DFT results

Within SCAN, pyrite-type osmium ditelluride is found to have a volume of the unit cell (Z = 4) of 260.3 Å³. PbHfSe3 (Pnma) was studied in r2SCAN+rVV10, where its unit cell volume equals 534.4 Å³ and its number of atoms in the cell equals 20. Within GGA-PBEsol, MoPdSe4 (P21/c, monoclinic) is found to have a cell volume of 227.8 Å³, a number of atoms in the cell of 12 and a volume per atom of 18.98 Å³. Within SevenNet-l3i5 (machine-learned potential), Cu2GeO4 (I-42m, tetragonal) (remark: doubtful: it relaxed to a cell whose proportions differ from the given one's by over 8%) is found to have a cell volume of 174.5 Å³, a number of formula units Z of 2 and a volume per atom of 12.47 Å³. Within GGA-PBEsol, ordered Ga0.25In0.25Al0.5N (P4/mmm, tetragonal) is found to have a cell volume V of 78.85 Å³ and a number of atoms in the cell of 8. CsBa2SnS4Cl (P21/c) was studied in GGA-PBEsol, where its unit cell volume equals 1083 Å³ and its number of atoms in the cell equals 36. Within MS2, double perovskite Ba2MnMoO6 is found to have a unit cell volume of 544.3 Å³ and a number of atoms in the cell of 40. Within HSE, KTaS3 (Cmc21) is found to have a unit cell volume of 578.0 Å³ and a number of atoms in the cell of 20.